DFT results

kesterite CZGeS
functional: LAK
unit cell volume (16 atoms): 311.4 Å³

Mo2RhAl in Pmmm
functional: PET-OMAD-S (machine-learned potential)
volume of the conventional unit cell: 58.10 Å³
number of formula units Z: 1